First-principles data

Task: estimate the r2SCAN meta-GGA result for SrCuTeF (P4/nmm) (+2.4% uniaxial strain along [100]).
Answer: lowest ω$_{opt}$(Γ) (< 0 if imaginary) -28.22 cm-1, relative permittivity ε$_{r}$ (electronic contribution, averaged over directions) 6.060 and directionally averaged long-wavelength refractive index 2.462

Task: estimate the r2SCAN meta-GGA result for Ba$_{2}$Zn$_{3}$Ga (Pmm2, #25) (remark: doubtful: it relaxed to a cell whose proportions differ from the given one's by over 8%).
Answer: lowest ω$_{opt}$(Γ) (< 0 if imaginary) 49.46 cm-1

Q: What does r2SCAN meta-GGA give for MoFeCoPb (F$\bar{4}$3m, #216) (using the CrFeCoPb cell parameters)?
A: The lowest ω$_{opt}$(Γ) (< 0 if imaginary) is 133.6 cm-1.

Q: What does MACE-MPA-0 (machine-learned potential) give for Ga$_{4}$NAs$_{2}$Sb (I$\bar{4}$2m, #121) (pressure: 1.5 GPa)?
A: The lowest ω$_{opt}$(Γ) (< 0 if imaginary) is 73.39 cm-1.

Q: What does DFT-LDA give for Al$_{8}$Ge (I4/mmm, #139)?
A: The lowest ω$_{opt}$(Γ) (< 0 if imaginary) is 77.66 cm-1.

Q: What does DFT (PBEsol) give for CoPt4Ni (P4/mmm)?
A: The lowest ω$_{opt}$(Γ) (< 0 if imaginary) is 67.47 cm-1.

Q: What does r²SCAN+D3(BJ) give for Se$_{4}$O$_{9}$ (R$\bar{3}$, #148) (-2% isotropic strain within the (0001) plane)?
A: The lowest ω$_{opt}$(Γ) (< 0 if imaginary) is 71.58 cm-1.

Task: estimate the HSE06 hybrid DFT result for Ni$_{2}$Ge (dinickel germanide) (P6$_{3}$/mmc, #194).
Answer: lowest ω$_{opt}$(Γ) (< 0 if imaginary) 96.11 cm-1

Q: What does r2SCAN meta-GGA give for Li$_{2}$CaMgBr$_{4}$Cl$_{2}$ (P1, #1) (under uniaxial strain of -2% in the [010] direction)?
A: The lowest ω$_{opt}$(Γ) (< 0 if imaginary) is 58.24 cm-1, the relative permittivity ε$_{r}$ (electronic contribution, averaged over directions) is 3.053 and the directionally averaged long-wavelength refractive index is 1.747.

Task: estimate the PET-MAD-S 1.6 (machine-learned potential) result for AgPdAu6 (I4/mmm).
Answer: lowest ω$_{opt}$(Γ) (< 0 if imaginary) 53.79 cm-1

Q: What does DFT (PBEsol) give for As₂BiCsZn₄ (P4/mmm) (at 1 GPa)?
A: The lowest ω$_{opt}$(Γ) (< 0 if imaginary) is -37.38 cm-1.

Q: What does DFT (PBEsol) give for CaFe$_{2}$As$_{2}$ (Ca122) (P$\bar{3}$m1, #164) (remark: not the ground state)?
A: The lowest ω$_{opt}$(Γ) (< 0 if imaginary) is 108.5 cm-1.

Task: estimate the HSE06 hybrid DFT result for In$_{3}$AlAs$_{2}$Sb$_{2}$ (Cmm2, #35) (under uniaxial strain of +1% in the [010] direction, other dimensions fixed).
Answer: lowest ω$_{opt}$(Γ) (< 0 if imaginary) 48.58 cm-1

Task: estimate the SOGGA11 result for ZnMoN2 (P63/mmc).
Answer: lowest ω$_{opt}$(Γ) (< 0 if imaginary) 77.53 cm-1

Q: What does HSEsol give for Al$_{4}$N$_{3}$P (Pmm2, #25)?
A: The lowest ω$_{opt}$(Γ) (< 0 if imaginary) is 171.7 cm-1.

Task: estimate the MACE-MPA-0 (machine-learned potential) result for Ba$_{2}$MnZnO$_{2}$SeS (P3m1, #156).
Answer: lowest ω$_{opt}$(Γ) (< 0 if imaginary) 28.91 cm-1